Computed values

Q: What does r²SCAN give for Ba2Sr3Pd (Immm)?
A: The volume of the conventional unit cell (12 atoms) is 612.9 Å³.

Task: estimate the LDA result for ScBN2 (C2/m).
Answer: unit cell volume (16 atoms) 140.2 Å³

Task: estimate the r²SCAN result for V2H (P-3m1).
Answer: unit-cell volume 29.01 Å³ and number of formula units Z 1

Task: estimate the rev-vdW-DF2 result for SnSSe (C2/m).
Answer: unit cell volume (12 atoms) 301.5 Å³